m-zirconium dioxide, C-Cl pair (C_O–Cl_O) by hybrid DFT (HSE06) (remark: a level of C_O–Cl_O may be missing) -> metastable transition level above valence band (+2/+1) 2.84 eV, metastable transition level below conduction band (+2/+1) 2.36 eV, metastable transition level above valence band (+1/0) 3.00 eV, metastable transition level below conduction band (+1/0) 2.21 eV, metastable transition level above valence band (0/-1) 2.65 eV, metastable transition level below conduction band (0/-1) 2.56 eV
α-aluminum oxide, F-H pair (F_O–Hᵢ) by DFT (r2SCAN) -> metastable transition level above valence band (+2/+1) 4.88 eV, metastable transition level above valence band (+1/0) 3.23 eV, metastable transition level above valence band (-1/-2) 6.49 eV